First-principles data

Formula & Symmetry & Method & Result \\
\hline
Nb$_{2}$Au & I4/mcm & PET-OMat-S (machine-learned potential) & volume of the unit cell (Z = 4) 223.5 Å³ \\
Ir$_{4}$Cu$_{2}$Ga$_{9}$ & P$\bar{4}$c2 & r²SCAN & volume of the unit cell 936.6 Å³; number of atoms in the cell 60; volume per atom 15.61 Å³ \\